First-principles data

SrMgSeTe (space group R3m, #160) by MACE-MPA-0 (machine-learned potential) => cell volume (hexagonal axes, 12 atoms) 344.4 Å³